Calculated properties

formula  space group  theory  total spin moment per formula unit [μB]
orthorhombic Ti$_{2}$IBr$_{3}$  No. 31  r²SCAN+U+rVV10  0.00